{"formula": "CaTiPt2Zn", "sg": "I-4m2", "xc": "r2SCAN", "Ca 3d partial density of states at the Fermi level per eV per Ca atom": 0.42, "Ti 3d partial density of states at the Fermi level per eV per Ti atom": 1.61, "Pt 5d partial density of states at the Fermi level per eV per Pt atom": 0.20, "Zn 3d partial density of states at the Fermi level per eV per Zn atom": 0.008}
{"formula": "CdBeTe2", "sg": "I-42d", "case": "(110)-oriented surface, Te termination above CdBe, from the bulk band edges", "xc": "r2SCAN+rVV10", "VBM depth below vacuum [eV]": 5.5}
{"formula": "TmAgP2Se6", "sg": "P-31c", "xc": "r2SCAN+rVV10", "remark": "4f levels left out", "calculated energy band gap [eV]": 1.9}
{"formula": "LaMnAlGe2", "sg": "I-4m2", "xc": "r2SCAN", "shear modulus G [GPa]": 53.2, "modulus of elasticity [GPa]": 130, "negative ratio of transverse to axial strain": 0.22, "mass per unit volume [g cm⁻³]": 6.13, "bulk modulus [GPa]": 78.1, "universal anisotropy": 0.12}
{"formula": "AlBiS", "sg": "Pnma", "xc": "PET-OMat-S (machine-learned potential)", "remark": "without LO-TO splitting", "maximum zone-center phonon frequency (no LO-TO splitting) [1/cm]": 390}
{"formula": "Fm-3m ThP(100)/P63mc MoN(10-10) interface", "xc": "r2SCAN+rVV10", "work of separation [J/m^2]": 2.47, "minimum distance across the interface d_min [Å]": 2.46}
{"formula": "LaSc2Ir2", "sg": "I4/mmm", "xc": "r2SCAN", "plasma energy [eV]": 3.49, "root-mean-square Fermi velocity [×10⁵ m/s]": 4.22, "resistivity–mean free path product (ρλ) [×10⁻¹⁶ Ω m²]": 18.1, "smallest intraband plasma frequency [eV]": 3.38, "plasma frequency along the direction where it is highest [eV]": 3.72, "product of bulk resistivity and mean free path (ρ_0λ) along the optimal axis [×10⁻¹⁶ Ω m²]": 14.7}
{"formula": "B3P2Sb", "sg": "P3m1", "xc": "PET-OMat-S (machine-learned potential)", "formation energy [eV per atom]": 0.0}
{"formula": "Ge5SSe2Te2", "sg": "R3m", "xc": "PET-OMat-S (machine-learned potential)", "lowest Γ-point phonon frequency excluding acoustic modes (imaginary reported as negative) [1/cm]": 34.57}
{"formula": "BaZnAsO", "sg": "P-3m1", "xc": "r2SCAN", "incompressibility [GPa]": 65}
{"formula": "PbPu(AsO4)2", "sg": "C2/m", "xc": "HSE06", "calculated energy band gap [eV]": 3.1}
{"formula": "Fe3Ni6Rh", "sg": "P21/m", "xc": "r2SCAN", "ρλ figure of merit along the worst transport axis [×10⁻¹⁶ Ω m²]": 16.3, "current spin polarization [%]": 88}